{"compound": "FeRhCu₄", "space_group": "Amm2, orthorhombic", "method": "HSE06", "remark": "another spin order may be lower", "total spin moment [μB per formula unit]": 3.80}
{"compound": "V₂RuB₂", "space_group": "P4/mbm, tetragonal", "method": "r²SCAN", "total spin moment [μB per formula unit]": 0.69}
{"compound": "CaMnF₂I₂", "space_group": "R3̄m, rhombohedral", "method": "PBE", "remark": "another spin order may be lower", "total spin moment [μB per formula unit]": 5.00}
{"compound": "Gd2FeOs3", "space_group": "R-3m", "method": "r²SCAN", "total spin moment [μB per formula unit]": 11.6}
{"compound": "Y₂MnScS₆", "space_group": "P2₁/c, monoclinic", "method": "r²SCAN", "total spin moment [μB per formula unit]": 0.00}
{"compound": "orthorhombic CuFe₂S₃", "method": "revPBE", "remark": "in its own antiferromagnetic order", "total spin moment [μB per formula unit]": 0.00}
{"compound": "Ca₂TaN₃", "space_group": "Cmc2₁, orthorhombic", "method": "r²SCAN", "total spin moment [μB per formula unit]": 0.00}
{"compound": "Pd₂₅Ge₉", "space_group": "P3̄, trigonal", "method": "r²SCAN", "total spin moment [μB per formula unit]": 0.00}
{"compound": "U₄Ir₄TlIn", "space_group": "P4/m, tetragonal", "method": "r²SCAN", "remark": "another spin order may be lower", "total spin moment [μB per formula unit]": 7.78}
{"compound": "FeSnSb", "space_group": "Fmmm, orthorhombic", "method": "r²SCAN", "total spin moment [μB per formula unit]": 2.41}
{"compound": "TbHfN2F", "space_group": "P3m1", "method": "r²SCAN", "remark": "4f moments left out", "total spin moment [μB per formula unit]": 0.00}
{"compound": "RbScAl₄CTeSe₅", "space_group": "Cm, monoclinic", "method": "r2SCAN+rVV10", "total spin moment [μB per formula unit]": 0.00}
{"compound": "TiTa₃BeB", "space_group": "Aem2, orthorhombic", "method": "r²SCAN", "total spin moment [μB per formula unit]": 0.00}
{"compound": "LiMgIn₅", "space_group": "P4/mmm, tetragonal", "method": "r²SCAN", "total spin moment [μB per formula unit]": 0.00}
{"compound": "Zn₄As₂Se", "space_group": "P4̄m2, tetragonal", "method": "r2SCAN+rVV10", "total spin moment [μB per formula unit]": 0.00}
{"compound": "CoMgCr₄O₈", "space_group": "F4̄3m, cubic", "method": "HSE03", "remark": "not the ground state", "total spin moment [μB per formula unit]": 15.00}
{"compound": "FeTa3S6", "space_group": "P6322", "method": "r²SCAN", "total spin moment [μB per formula unit]": 0.00}
{"compound": "CaCdSi₂P₄", "space_group": "I4̄, tetragonal", "method": "r²SCAN", "total spin moment [μB per formula unit]": 0.00}
{"compound": "LiLu₂RuO₆", "space_group": "P2₁/c, monoclinic", "method": "r2SCAN-L", "remark": "other calculations of this phase find no net moment", "total spin moment [μB per formula unit]": 3.0}
{"compound": "Fr2PuI6", "space_group": "Fm-3m", "method": "r2SCAN+rVV10", "total spin moment [μB per formula unit]": 0.00}
{"compound": "Hf₂Co₂SnSb", "space_group": "I4̄2d, tetragonal", "method": "r²SCAN", "remark": "the magnetic order is undecided", "total spin moment [μB per formula unit]": 0.00}
{"compound": "Fe8Al3", "space_group": "R-3m", "method": "r²SCAN", "total spin moment [μB per formula unit]": 18.47}
{"compound": "Ca₃InN₃", "space_group": "P6₃/m, hexagonal", "method": "HSE06", "total spin moment [μB per formula unit]": 0.00}
{"compound": "LaAu₃O₆", "space_group": "C2/c, monoclinic", "method": "r²SCAN", "total spin moment [μB per formula unit]": 0.00}